fluoborite (Mg<sub>3</sub>(BO<sub>3</sub>)F<sub>3</sub>); r2SCAN+rVV10; total magnetization 0.00 μB per formula unit
MnS2 (Fd-3m); WC; net moment per formula unit 2.80 μB
Cl4 Re1 (Pm-3m); r2SCAN; net magnetic moment 0.00 μB per formula unit
Ir1 Si1 (P2<sub>1</sub>/c); r2SCAN; total spin moment 0.00 μB/formula unit
Ga2 Mg1 N4 Pb1 (I-42m); r2SCAN; total spin moment 0.00 μB/formula unit
Au2TeS (Pmn21); r2SCAN+D4; total magnetization 0.00 μB per formula unit
O1 Pb1 (Cmcm); r2SCAN; net moment per formula unit 0.00 μB
Hf3Mo3GeAs2 (P-62m); r2SCAN; total magnetic moment 0.00 μB per formula unit
Ir1 Si2 V5 (P-4m2); r2SCAN; magnetic moment 0.00 μB/formula unit
Hf1 N4 Sc4 (R-3m); r2SCAN; net magnetic moment 0.00 μB/formula unit
BeF2 (I-4); PBEsol; net magnetic moment per f.u. 0.00 μB
LiGdSe2 (R-3m); r2SCAN; total spin moment 0.00 μB per formula unit
Bi1 Ca2 Ge2 La1 O9 (P2<sub>1</sub>/c); r2SCAN; total magnetic moment 0.00 μB per formula unit
O1 S1 U1 (P4/nmm); r2SCAN; magnetic moment 0.00 μB/formula unit
Cs6 I2 Sn1 (Fm-3m); PBE; net moment 0.00 μB/formula unit
Bi2 Te4 Y5 (R-3m); r2SCAN+rVV10; net magnetic moment 0.00 μB per formula unit
Ga1 O6 V1 Y2 (P2<sub>1</sub>/c); r2SCAN; magnetic moment per formula unit 0.00 μB
Ba2FeNiF8 (Cm); PBE (remark: another spin order may be lower); magnetic moment 6.0 μB/formula unit
TiSi2-type TiGe<sub>2</sub>; PBEsol; total spin moment 0.00 μB per formula unit
As1 La1 Mn2 Sb1 (Cmcm); r2SCAN (remark: another spin order may be lower); net magnetic moment per f.u. 8.31 μB
Li1 N1 Ni2 (P4/mbm); r2SCAN (remark: the magnetic order is undecided); magnetic moment 0.00 μB/formula unit
Co1 Mn1 Pt2 (I4/mmm); LDA (remark: not the ground state); net magnetic moment 4.93 μB per formula unit
4H-CdI<sub>2</sub>; HSE06+D3; magnetic moment per formula unit 0.00 μB
Cu1 Si1 Zr1 (Pnma); r2SCAN; magnetic moment per formula unit 0.00 μB